TbSF [P4/nmm, No. 129] by r²SCAN + spin-orbit coupling → undoped conductivity σ along lattice vector a divided by scattering time τ at 900 K 0.00034 ×10¹⁸ per Ω m s, undoped conductivity σ along lattice vector c divided by scattering time τ at 900 K 9.1e-05 ×10¹⁸ per Ω m s
As2Se3 (arsenic selenide) [C2/m, No. 12] by r²SCAN + spin-orbit coupling (remark: The undoped crystal's own electrons and holes change the coefficient by 10 μV/K or more up to 10¹⁸ per cm³ at 600 K and up to 10¹⁹ at 900 K, and the second set's often at heavier doping and lower temperature too. Those values, of which some even have their sign reversed, hang on the gap, and on giving electrons and holes the same relaxation time. r2SCAN usually makes a gap too narrow. HSE06 gives these bands a gap of 1.03 eV) → σ/τ (undoped, best-conducting axis, 600 K) 0.024 ×10¹⁸ per Ω m s, σ/τ (undoped, best-conducting axis, 900 K) 0.45 ×10¹⁸ per Ω m s, intrinsic conductivity per relaxation time σ/τ at 600 K along the second most conductive axis 0.012 ×10¹⁸ per Ω m s, intrinsic conductivity per relaxation time σ/τ at 900 K along the second most conductive axis 0.19 ×10¹⁸ per Ω m s, undoped electrical conductivity over relaxation time along the third principal axis at 900 K 0.056 ×10¹⁸ per Ω m s
CdSnSbAs [Cc] by r²SCAN + spin-orbit coupling (remark: The undoped crystal's own electrons and holes change the coefficient by 10 μV/K or more up to 10¹⁹ per cm³ at 300 K, up to 10¹⁹ at 600 K and up to 10²⁰ at 900 K, and the second set's often at heavier doping and lower temperature too. Those values, of which some even have their sign reversed, hang on the gap, and on giving electrons and holes the same relaxation time. r2SCAN usually makes a gap too narrow. HSE06 gives these bands a gap of 0.09 eV) → σ/τ at zero doping and T = 300 K 0.36 ×10¹⁸ per Ω m s, σ/τ at zero doping and T = 600 K 1.1 ×10¹⁸ per Ω m s, σ/τ at zero doping and T = 900 K 2.2 ×10¹⁸ per Ω m s
CaMg2Bi2 [P-3m1, No. 164] by HSE06 + spin-orbit coupling → undoped conductivity σ along lattice vector a divided by scattering time τ at room temperature 4.5e-05 ×10¹⁸ per Ω m s, undoped conductivity σ along lattice vector a divided by scattering time τ at 600 K 0.030 ×10¹⁸ per Ω m s, undoped conductivity σ along lattice vector a divided by scattering time τ at 900 K 0.35 ×10¹⁸ per Ω m s, undoped conductivity σ along lattice vector c divided by scattering time τ at room temperature 6.4e-05 ×10¹⁸ per Ω m s, undoped conductivity σ along lattice vector c divided by scattering time τ at 600 K 0.028 ×10¹⁸ per Ω m s, undoped conductivity σ along lattice vector c divided by scattering time τ at 900 K 0.27 ×10¹⁸ per Ω m s
BaLaAuTe3 [Cmcm] by HSE06 + spin-orbit coupling → undoped conductivity σ along lattice vector a divided by scattering time τ at 600 K 7.3e-05 ×10¹⁸ per Ω m s, undoped conductivity σ along lattice vector a divided by scattering time τ at 900 K 0.0057 ×10¹⁸ per Ω m s, intrinsic b-axis conductivity normalised by the relaxation time τ at 600 K 2.8e-05 ×10¹⁸ per Ω m s, intrinsic b-axis conductivity normalised by the relaxation time τ at 900 K 0.0024 ×10¹⁸ per Ω m s, undoped conductivity σ along lattice vector c divided by scattering time τ at 600 K 3.4e-05 ×10¹⁸ per Ω m s, undoped conductivity σ along lattice vector c divided by scattering time τ at 900 K 0.0028 ×10¹⁸ per Ω m s
Ga3AsTe2Se [Cm, No. 8] by r²SCAN + spin-orbit coupling (remark: The undoped crystal's own electrons and holes change the coefficient by 10 μV/K or more up to 10¹⁸ per cm³ at 900 K, and the second set's often at heavier doping and lower temperature too. Those values hang on the gap, and on giving electrons and holes the same relaxation time. r2SCAN usually makes a gap too narrow. HSE06 gives these bands a gap of 1.31 eV) → σ/τ at zero doping and T = 600 K 0.00081 ×10¹⁸ per Ω m s, σ/τ at zero doping and T = 900 K 0.030 ×10¹⁸ per Ω m s
Ba3Ag2Te4 [C2/m] by r²SCAN + spin-orbit coupling → σ/τ at zero doping and T = 900 K 0.00058 ×10¹⁸ per Ω m s
In4Se3 (tetraindium triselenide) [Pnnm, No. 58] by r²SCAN + spin-orbit coupling (remark: The undoped crystal's own electrons and holes change the coefficient by 10 μV/K or more up to 10¹⁸ per cm³ at 600 K and up to 10¹⁹ at 900 K, and the second set's often at heavier doping and lower temperature too. Those values, of which some even have their sign reversed, hang on the gap, and on giving electrons and holes the same relaxation time. r2SCAN usually makes a gap too narrow. HSE06 gives these bands a gap of 0.59 eV) → undoped conductivity σ along lattice vector a divided by scattering time τ at room temperature 0.00032 ×10¹⁸ per Ω m s, undoped conductivity σ along lattice vector a divided by scattering time τ at 600 K 0.045 ×10¹⁸ per Ω m s, undoped conductivity σ along lattice vector a divided by scattering time τ at 900 K 0.32 ×10¹⁸ per Ω m s, intrinsic b-axis conductivity normalised by the relaxation time τ at room temperature 0.00061 ×10¹⁸ per Ω m s, intrinsic b-axis conductivity normalised by the relaxation time τ at 600 K 0.078 ×10¹⁸ per Ω m s, intrinsic b-axis conductivity normalised by the relaxation time τ at 900 K 0.50 ×10¹⁸ per Ω m s
gamma′-gallium selenide [R-3m, No. 166] by r²SCAN + spin-orbit coupling → undoped conductivity σ along lattice vector a divided by scattering time τ at 900 K 0.0014 ×10¹⁸ per Ω m s, undoped conductivity σ along lattice vector c divided by scattering time τ at 900 K 0.0025 ×10¹⁸ per Ω m s
Ba2Ge [Pnma, No. 62] by r²SCAN + spin-orbit coupling (remark: The undoped crystal's own electrons and holes change the coefficient by 10 μV/K or more up to 10¹⁸ per cm³ at 300 K, up to 10¹⁹ at 600 K and up to 10²⁰ at 900 K, and the second set's often at heavier doping and lower temperature too. Those values, of which some even have their sign reversed, hang on the gap, and on giving electrons and holes the same relaxation time. r2SCAN usually makes a gap too narrow. HSE06 gives these bands a gap of 0.33 eV) → undoped conductivity σ along lattice vector c divided by scattering time τ at room temperature 0.013 ×10¹⁸ per Ω m s, undoped conductivity σ along lattice vector c divided by scattering time τ at 600 K 0.27 ×10¹⁸ per Ω m s, undoped conductivity σ along lattice vector c divided by scattering time τ at 900 K 1.0 ×10¹⁸ per Ω m s
rhombohedral aluminum carbide by r²SCAN + spin-orbit coupling → undoped conductivity σ along lattice vector a divided by scattering time τ at 900 K 0.00076 ×10¹⁸ per Ω m s, undoped conductivity σ along lattice vector c divided by scattering time τ at 900 K 7.6e-05 ×10¹⁸ per Ω m s
Bi2Cu2O2TeSe [P4mm, No. 99] by HSE06 + spin-orbit coupling → undoped conductivity σ along lattice vector a divided by scattering time τ at 600 K 1.3 ×10¹⁸ per Ω m s, undoped conductivity σ along lattice vector a divided by scattering time τ at 900 K 4.7 ×10¹⁸ per Ω m s, undoped conductivity σ along lattice vector c divided by scattering time τ at 900 K 0.40 ×10¹⁸ per Ω m s
K2NaInP2 [Ibam, No. 72] by r²SCAN + spin-orbit coupling → undoped conductivity σ along lattice vector a divided by scattering time τ at 900 K 0.00031 ×10¹⁸ per Ω m s, intrinsic b-axis conductivity normalised by the relaxation time τ at 900 K 0.00024 ×10¹⁸ per Ω m s, undoped conductivity σ along lattice vector c divided by scattering time τ at 900 K 0.00034 ×10¹⁸ per Ω m s
Bi5CuS8 [C2, No. 5] by HSE06 + spin-orbit coupling → σ/τ at zero doping and T = 300 K 0.0034 ×10¹⁸ per Ω m s, σ/τ at zero doping and T = 600 K 0.23 ×10¹⁸ per Ω m s, σ/τ at zero doping and T = 900 K 1.1 ×10¹⁸ per Ω m s
Cu2ZnSiTe2S2 [C2, No. 5] by r²SCAN + spin-orbit coupling (remark: The undoped crystal's own electrons and holes change the coefficient by 10 μV/K or more up to 10¹⁸ per cm³ at 900 K, and the second set's often at heavier doping and lower temperature too. Those values hang on the gap, and on giving electrons and holes the same relaxation time. r2SCAN usually makes a gap too narrow. HSE06 gives these bands a gap of 1.66 eV) → σ/τ (undoped, best-conducting axis, 600 K) 0.00022 ×10¹⁸ per Ω m s, σ/τ (undoped, best-conducting axis, 900 K) 0.014 ×10¹⁸ per Ω m s, intrinsic conductivity per relaxation time σ/τ at 600 K along the second most conductive axis 0.00020 ×10¹⁸ per Ω m s, intrinsic conductivity per relaxation time σ/τ at 900 K along the second most conductive axis 0.013 ×10¹⁸ per Ω m s, undoped electrical conductivity over relaxation time along the third principal axis at 600 K 0.00018 ×10¹⁸ per Ω m s, undoped electrical conductivity over relaxation time along the third principal axis at 900 K 0.011 ×10¹⁸ per Ω m s
AgIn3Sb2Te2 [P-4m2, No. 115] by r²SCAN + spin-orbit coupling (remark: The undoped crystal's own electrons and holes change the coefficient by 10 μV/K or more up to 10¹⁹ per cm³ at 300 K, up to 10¹⁹ at 600 K and up to 10²⁰ at 900 K, and the second set's often at heavier doping and lower temperature too. Those values, of which some even have their sign reversed, hang on the gap, and on giving electrons and holes the same relaxation time. r2SCAN usually makes a gap too narrow. HSE06 gives these bands a gap of 0.27 eV) → σ/τ at zero doping and T = 300 K 0.33 ×10¹⁸ per Ω m s, σ/τ at zero doping and T = 600 K 0.99 ×10¹⁸ per Ω m s, σ/τ at zero doping and T = 900 K 2.0 ×10¹⁸ per Ω m s
AlSnSe2 [I4/mcm] by HSE06 + spin-orbit coupling → σ/τ at zero doping and T = 300 K 260 ×10¹⁸ per Ω m s, σ/τ at zero doping and T = 600 K 260 ×10¹⁸ per Ω m s, σ/τ at zero doping and T = 900 K 260 ×10¹⁸ per Ω m s
SrAg2SiSe4 [I222] by r²SCAN + spin-orbit coupling (remark: The undoped crystal's own electrons and holes change the coefficient by 10 μV/K or more up to 10¹⁸ per cm³ at 900 K, and the second set's often at heavier doping and lower temperature too. Those values hang on the gap, and on giving electrons and holes the same relaxation time. r2SCAN usually makes a gap too narrow. HSE06 gives these bands a gap of 0.97 eV) → undoped conductivity σ along lattice vector a divided by scattering time τ at room temperature 3.7e-05 ×10¹⁸ per Ω m s, undoped conductivity σ along lattice vector a divided by scattering time τ at 600 K 0.019 ×10¹⁸ per Ω m s, undoped conductivity σ along lattice vector a divided by scattering time τ at 900 K 0.19 ×10¹⁸ per Ω m s, intrinsic b-axis conductivity normalised by the relaxation time τ at room temperature 2.5e-05 ×10¹⁸ per Ω m s, intrinsic b-axis conductivity normalised by the relaxation time τ at 600 K 0.012 ×10¹⁸ per Ω m s, intrinsic b-axis conductivity normalised by the relaxation time τ at 900 K 0.13 ×10¹⁸ per Ω m s
Cs2Ni3Se4 [Fmmm, No. 69] by r²SCAN + spin-orbit coupling (remark: The undoped crystal's own electrons and holes change the coefficient by 10 μV/K or more up to 10¹⁸ per cm³ at 600 K and up to 10¹⁹ at 900 K, and the second set's often at heavier doping and lower temperature too. Those values, of which some even have their sign reversed, hang on the gap, and on giving electrons and holes the same relaxation time. r2SCAN usually makes a gap too narrow. HSE06 gives these bands a gap of 1.93 eV) → undoped conductivity σ along lattice vector a divided by scattering time τ at 600 K 0.0073 ×10¹⁸ per Ω m s, undoped conductivity σ along lattice vector a divided by scattering time τ at 900 K 0.16 ×10¹⁸ per Ω m s, intrinsic b-axis conductivity normalised by the relaxation time τ at 600 K 0.0058 ×10¹⁸ per Ω m s, intrinsic b-axis conductivity normalised by the relaxation time τ at 900 K 0.13 ×10¹⁸ per Ω m s, undoped conductivity σ along lattice vector c divided by scattering time τ at 600 K 0.0017 ×10¹⁸ per Ω m s, undoped conductivity σ along lattice vector c divided by scattering time τ at 900 K 0.041 ×10¹⁸ per Ω m s
ScAl3C3 [P63/mmc, No. 194] by HSE06 + spin-orbit coupling → undoped conductivity σ along lattice vector a divided by scattering time τ at 600 K 0.0043 ×10¹⁸ per Ω m s, undoped conductivity σ along lattice vector a divided by scattering time τ at 900 K 0.089 ×10¹⁸ per Ω m s, undoped conductivity σ along lattice vector c divided by scattering time τ at 600 K 0.0075 ×10¹⁸ per Ω m s, undoped conductivity σ along lattice vector c divided by scattering time τ at 900 K 0.14 ×10¹⁸ per Ω m s
BaAgScSe2S [Cmcm] by r²SCAN + spin-orbit coupling → undoped conductivity σ along lattice vector a divided by scattering time τ at 600 K 3.7e-05 ×10¹⁸ per Ω m s, undoped conductivity σ along lattice vector a divided by scattering time τ at 900 K 0.0042 ×10¹⁸ per Ω m s, intrinsic b-axis conductivity normalised by the relaxation time τ at 600 K 1.2e-05 ×10¹⁸ per Ω m s, intrinsic b-axis conductivity normalised by the relaxation time τ at 900 K 0.0013 ×10¹⁸ per Ω m s, undoped conductivity σ along lattice vector c divided by scattering time τ at 600 K 1.2e-05 ×10¹⁸ per Ω m s, undoped conductivity σ along lattice vector c divided by scattering time τ at 900 K 0.0014 ×10¹⁸ per Ω m s
KCu3Te2 [C2/m] by HSE06 + spin-orbit coupling → σ/τ (undoped, best-conducting axis, 900 K) 0.0050 ×10¹⁸ per Ω m s, intrinsic conductivity per relaxation time σ/τ at 900 K along the second most conductive axis 0.0022 ×10¹⁸ per Ω m s, undoped electrical conductivity over relaxation time along the third principal axis at 900 K 0.00086 ×10¹⁸ per Ω m s
AgPtAsS2 [Cmc21] by HSE06 + spin-orbit coupling → σ/τ at zero doping and T = 600 K 0.0062 ×10¹⁸ per Ω m s, σ/τ at zero doping and T = 900 K 0.11 ×10¹⁸ per Ω m s
SrIn2 [P63/mmc, No. 194] by HSE06 + spin-orbit coupling → σ/τ at zero doping and T = 300 K 54 ×10¹⁸ per Ω m s, σ/τ at zero doping and T = 600 K 57 ×10¹⁸ per Ω m s, σ/τ at zero doping and T = 900 K 63 ×10¹⁸ per Ω m s
Ag3P11 [Cm, No. 8] by HSE06 + spin-orbit coupling → σ/τ at zero doping and T = 900 K 0.0010 ×10¹⁸ per Ω m s
AgCuZnSiTe4 [I-4, No. 82] by HSE06 + spin-orbit coupling → σ/τ at zero doping and T = 600 K 0.0016 ×10¹⁸ per Ω m s, σ/τ at zero doping and T = 900 K 0.042 ×10¹⁸ per Ω m s
Ba2TaO3N [Cmcm] by r²SCAN + spin-orbit coupling → σ/τ at zero doping and T = 900 K 0.0025 ×10¹⁸ per Ω m s
half-Heusler LuNiSb [F-43m, No. 216] by HSE06 + spin-orbit coupling → σ/τ at zero doping and T = 300 K 0.010 ×10¹⁸ per Ω m s, σ/τ at zero doping and T = 600 K 0.52 ×10¹⁸ per Ω m s, σ/τ at zero doping and T = 900 K 2.5 ×10¹⁸ per Ω m s
Ca4Bi2O [I4/mmm] by r²SCAN + spin-orbit coupling (remark: The undoped crystal's own electrons and holes change the coefficient by 10 μV/K or more up to 10¹⁸ per cm³ at 900 K, and the second set's often at heavier doping and lower temperature too. Those values hang on the gap, and on giving electrons and holes the same relaxation time. r2SCAN usually makes a gap too narrow. HSE06 gives these bands a gap of 0.87 eV) → undoped conductivity σ along lattice vector a divided by scattering time τ at room temperature 4e-06 ×10¹⁸ per Ω m s, undoped conductivity σ along lattice vector a divided by scattering time τ at 600 K 0.0066 ×10¹⁸ per Ω m s, undoped conductivity σ along lattice vector a divided by scattering time τ at 900 K 0.10 ×10¹⁸ per Ω m s, undoped conductivity σ along lattice vector c divided by scattering time τ at room temperature 1.3e-06 ×10¹⁸ per Ω m s, undoped conductivity σ along lattice vector c divided by scattering time τ at 600 K 0.0026 ×10¹⁸ per Ω m s, undoped conductivity σ along lattice vector c divided by scattering time τ at 900 K 0.042 ×10¹⁸ per Ω m s
Ag2Sc2HfS6 [P-31m, No. 162] by r²SCAN + spin-orbit coupling (remark: The undoped crystal's own electrons and holes change the coefficient by 10 μV/K or more up to 10¹⁸ per cm³ at 900 K, and the second set's often at heavier doping and lower temperature too. Those values hang on the gap, and on giving electrons and holes the same relaxation time. r2SCAN usually makes a gap too narrow. HSE06 gives these bands a gap of 1.82 eV) → undoped conductivity σ along lattice vector a divided by scattering time τ at 600 K 8.9e-05 ×10¹⁸ per Ω m s, undoped conductivity σ along lattice vector a divided by scattering time τ at 900 K 0.0092 ×10¹⁸ per Ω m s, undoped conductivity σ along lattice vector c divided by scattering time τ at 600 K 0.00011 ×10¹⁸ per Ω m s, undoped conductivity σ along lattice vector c divided by scattering time τ at 900 K 0.011 ×10¹⁸ per Ω m s
Sn4GeTe4Se [R3m, No. 160] by r²SCAN + spin-orbit coupling (remark: The undoped crystal's own electrons and holes change the coefficient by 10 μV/K or more up to 10¹⁸ per cm³ at 300 K, up to 10¹⁹ at 600 K and up to 10²⁰ at 900 K, and the second set's often at heavier doping and lower temperature too. Those values, of which some even have their sign reversed, hang on the gap, and on giving electrons and holes the same relaxation time. r2SCAN usually makes a gap too narrow. HSE06 gives these bands a gap of 0.17 eV) → undoped conductivity σ along lattice vector a divided by scattering time τ at room temperature 0.27 ×10¹⁸ per Ω m s, undoped conductivity σ along lattice vector a divided by scattering time τ at 600 K 1.8 ×10¹⁸ per Ω m s, undoped conductivity σ along lattice vector a divided by scattering time τ at 900 K 5.0 ×10¹⁸ per Ω m s
Sc2Te3 (scandium(III) telluride) [C2/m, No. 12] by HSE06 + spin-orbit coupling → σ/τ at zero doping and T = 300 K 0.021 ×10¹⁸ per Ω m s, σ/τ at zero doping and T = 600 K 0.56 ×10¹⁸ per Ω m s, σ/τ at zero doping and T = 900 K 2.1 ×10¹⁸ per Ω m s